Computed values

Formula & Space group & Theory & Result & measured \\
\hline
KFeTe$_2$ & No. 122 & r²SCAN+rVV10 & crystal density 4.26 g/cm3; formation energy with respect to competing phases 84 meV per atom; energy of cohesion 3.23 eV atom⁻¹ & - \\
Ba$_2$IrGa & No. 164 & r2SCAN & crystal density 7.02 g/cm3; energy of cohesion 3.99 eV atom⁻¹; N(E$_F$) 0.635 per eV per atom & - \\
mixed-valence perovskite CsAuCl$_3$ & - & PBEsol & crystal density 4.991 g/cm3; length of lattice vector a 7.322 Å; lattice parameter c 10.83 Å & a = 7.495, c = 10.88 Å (tetragonal distorted perovskite, powder X-ray diffraction) \\
Ba$_2$NiIrO$_6$ & No. 225 & r²SCAN+U & crystal density 7.90 g/cm3 & - \\
Ir$_3$Zn & No. 221 & PBE & crystal density 18.46 g/cm3; energy of cohesion 5.70 eV atom⁻¹; N(E$_F$) 1.05 per eV per atom & - \\
CdTi$_2$O$_5$ & No. 63 & r2SCAN & crystal density 4.81 g/cm3; formation energy with respect to competing phases 50 meV per atom; energy of cohesion 5.87 eV atom⁻¹ & - \\
calcium thiocyanate (Ca(SCN)$_2$) & No. 14 & r²SCAN+rVV10 & crystal density 1.97 g/cm3; formation energy with respect to competing phases 230 meV per atom; energy of cohesion 5.26 eV atom⁻¹ & - \\
CsAuSn$_2$Sb & No. 107 & r2SCAN & crystal density 7.55 g/cm3; energy of cohesion 2.93 eV atom⁻¹; N(E$_F$) 0.23 per eV per atom & - \\
lithium hydrogen difluoride (LiHF$_2$) & No. 166 & r2SCAN & crystal density 2.30 g/cm3; formation energy with respect to competing phases -19 meV per atom; energy of cohesion 3.88 eV atom⁻¹ & density 2.22 g/cm³ \\
SrCuN & No. 62 & r2SCAN & crystal density 5.15 g/cm3; formation energy with respect to competing phases -45 meV per atom; energy of cohesion 4.04 eV atom⁻¹ & - \\
NaLiY$_2$Te$_4$ & No. 74 & r2SCAN & crystal density 4.91 g/cm3; formation energy with respect to competing phases 7 meV per atom; energy of cohesion 4.05 eV atom⁻¹ & - \\
BaSn5 & P6/mmm & LDA & crystal density 7.21 g/cm3; N(E$_F$) 0.45 per eV per atom & - \\
YTaBr$_8$ & No. 82 & r²SCAN+rVV10 & crystal density 5.52 g/cm3; energy of cohesion 3.78 eV atom⁻¹ & - \\
HfVGe & P4/nmm & r2SCAN & crystal density 10.20 g/cm3; formation energy with respect to competing phases -102 meV per atom; energy of cohesion 5.66 eV atom⁻¹; N(E$_F$) 0.36 per eV per atom & - \\
CuCrF$_6$ & No. 14 & r²SCAN+U & crystal density 4.24 g/cm3; formation energy with respect to competing phases 11 meV per atom & - \\
Ta3H2S6 & Cmcm & optB86b-vdW & crystal density 6.83 g/cm3; formation energy with respect to competing phases -13 meV per atom; N(E$_F$) 0.17 per eV per atom & - \\
RbCu$_3$As$_3$ & No. 223 & r²SCAN+rVV10 & crystal density 5.62 g/cm3; formation energy with respect to competing phases 159 meV per atom; energy of cohesion 3.28 eV atom⁻¹; N(E$_F$) 0.55 per eV per atom & - \\
CoGeF$_8$ & No. 44 & r²SCAN+U & crystal density 4.10 g/cm3; formation energy with respect to competing phases 45 meV per atom & - \\
NaPbBiTe$_3$ & No. 8 & r²SCAN+rVV10 & crystal density 6.90 g/cm3; energy of cohesion 2.96 eV atom⁻¹ & - \\
Li$_2$TiBr$_6$ & No. 162 & r²SCAN+rVV10 & crystal density 3.97 g/cm3; formation energy with respect to competing phases -1 meV per atom; energy of cohesion 3.41 eV atom⁻¹ & - \\
MnFeSiO4 & Imma & r²SCAN+U & crystal density 4.70 g/cm3 & MnFeSiO4 (olivine, Pnma): density 4.249 g/cm³ (298 K, X-ray diffraction) \\
BaHf$_4$S$_8$ & No. 160 & r2SCAN & crystal density 5.28 g/cm3; formation energy with respect to competing phases -11 meV per atom; energy of cohesion 5.86 eV atom⁻¹; N(E$_F$) 0.34 per eV per atom & - \\
ScZrAu$_2$ & No. 6 & r2SCAN & crystal density 10.90 g/cm3; energy of cohesion 4.86 eV atom⁻¹; N(E$_F$) 0.64 per eV per atom & - \\
Cs$_2$BaI$_4$ & No. 9 & r²SCAN+rVV10 & crystal density 4.62 g/cm3; formation energy with respect to competing phases 12 meV per atom; energy of cohesion 3.29 eV atom⁻¹ & Cs2BaI4 (phase not stated): density 4.5 g/cm³ (Eu-doped) \\